First-principles data

compound	space group	system	theory	remark	result	experiment
PtTiSi	F-43m	-	r2SCAN	-	low-frequency dielectric constant 22	-
InCaF5	C2/c	substitutional Sn impurity at the In site (Sn(In)), growth conditions giving the lowest defect formation energy	r2SCAN with HSE06 band edges	-	formation energy (charge +1, Fermi level at VBM) -4.59 eV; formation energy (charge 0, Fermi level at VBM) 1.34 eV; formation energy (charge -1, Fermi level at VBM) 6.66 eV	-
Y2RbCsS4	P-6m2	-	r2SCAN+rVV10	-	enthalpy of formation -2.2 eV per atom	-
MnPO4	P-1	-	r2SCAN+U	-	bulk modulus B_0 60 GPa	-
Pm-3m LaZn(100)/R-3m KNdS2(10-14)	-	-	r2SCAN+rVV10	this method failed a lab check: work of separation	W_sep 0.901 J/m²	-
Zn2SeS	R3m	Se on the S site (Se(S)), growth conditions giving the lowest defect formation energy	r2SCAN with HSE06 band edges	-	defect formation energy at mid-gap -0.09 eV	-
Al2MgO4	R3m	-	HSE06	-	calculated minimum direct band gap 6.37 eV; calculated band gap in the presence of spin-orbit coupling 6.36 eV	-
B8 BaO	-	substitutional Ni impurity at the Ba site (Ni(Ba))	r2SCAN with HSE06 band edges	-	transition level ε(2+/+) measured down from the CBM 3.33 eV; transition level ε(+/0) measured from the VBM 1.27 eV; transition level ε(+/0) measured down from the CBM 2.54 eV; transition level ε(0/-) measured from the VBM 2.25 eV; transition level ε(0/-) measured down from the CBM 1.55 eV	-
rutile ZnF2	P42/mnm	-	PBE	-	bulk modulus B_0 96 GPa	bulk modulus = 109.57 GPa (rutile, 298 K, isothermal, Hill average of single-crystal constants, ultrasonic pulse)
ZnTe	-	substitutional Tb impurity at the Zn site (Tb(Zn))	r2SCAN+rVV10 with HSE06 band edges	4f levels left out	transition level ε(+/-) measured from the VBM 2.03 eV; transition level ε(+/-) measured down from the CBM 0.29 eV	-
Sc2NiAg	P4/mmm	-	r2SCAN	-	unscreened plasma frequency 5.43 eV; r.m.s. Fermi speed 5.27 ×10⁵ m/s; ρ·λ 9.19 ×10⁻¹⁶ Ω m²; minimum plasma frequency 5.39 eV; Drude plasma energy (maximum over directions) 5.46 eV; ρ_0λ along the best axis 9.16 ×10⁻¹⁶ Ω m²	-
Ga4PtRu2	I4/mmm	neutral He interstitial defect (He(i)), 28-atom supercell, elemental reference states	r2SCAN+SOC	doubtful: it includes the strain energy of another functional's geometry	energy of formation 1.3 eV	-
GaNbRu2	P4/mmm	-	r2SCAN	-	EFG tensor eigenvalue V_zz for Ru -6.38 ×10²¹ V/m²; asymmetry parameter of the electric field gradient at Ru 0.00; magnitude of e²qQ/h at the Ru site 71.0 MHz; highest pure quadrupole resonance frequency of ruthenium 21.3 MHz; EFG tensor eigenvalue V_zz for Nb 4.98 ×10²¹ V/m²; asymmetry parameter of the electric field gradient at Nb 0.00	-
W6Ni6C	Fd-3m	-	r2SCAN	-	bulk modulus B_0 314 GPa	-
PuBr2Cl3	Cm	-	HSE06	-	calculated minimum direct band gap 1.42 eV	-
RhCaAsO6	P-31c	-	r2SCAN	-	shortest As–O bond length 1.84 angstrom; shortest Rh–O bond length 1.95 angstrom; shortest Ca–O bond length 2.37 angstrom	-
rippite (NbKSi2O7)	-	-	HSE06	-	calculated band gap E_g 5.3 eV	-
příbramite (CuSbSe2)	Pnma	Mg on Cu's site, in the growth that favours it most	r2SCAN+rVV10 with HSE06 band edges	-	formation energy (charge +1, Fermi level at VBM) 0.13 eV; formation energy (charge 0, Fermi level at VBM) 1.33 eV	-
Sn3Ti2O10	Cmm2	holes	HSE06 with spin–orbit coupling	-	thermoelectric power at 300 K and a carrier density of 1e+18 cm⁻³ 568 μV/K; thermoelectric power at 300 K and a carrier density of 1e+19 cm⁻³ 370 μV/K; thermoelectric power at 300 K and a carrier density of 1e+20 cm⁻³ 178 μV/K; thermoelectric power at 300 K and a carrier density of 1e+21 cm⁻³ 48 μV/K	-
Sn2Ru	I4/mcm	-1.6% [100] uniaxial strain	PBEsol	-	density of electronic states g(E) within roughly 0.2 eV on either side of the Fermi level 0.619 states/eV per atom; strain energy per atom 2.836 meV/atom; tension-positive uniaxial stress -2.939 GPa	-
GaInPAs	Pm	-	PBEsol	-	lowest optical phonon frequency at Γ (imaginary shown as negative) 45.37 cm-1	-
C21H14N2OS	P-1	-	r2SCAN+rVV10	-	EFG tensor eigenvalue V_zz for O -14.1 ×10²¹ V/m²; asymmetry parameter of the electric field gradient at O 0.29; magnitude of e²qQ/h at the O site 8.74 MHz; highest pure quadrupole resonance frequency of oxygen 2.58 MHz; EFG tensor eigenvalue V_zz for S 16.7 ×10²¹ V/m²; asymmetry parameter of the electric field gradient at S 0.47	-
Pd9Zr2Mg	P4/mmm	-	r2SCAN	-	resistivity × MFP, worst axis 36.0 ×10⁻¹⁶ Ω m²	-
TaTiTe4	C2/m	-	r2SCAN+rVV10	-	net magnetization 0.0 Bohr magnetons per atom	-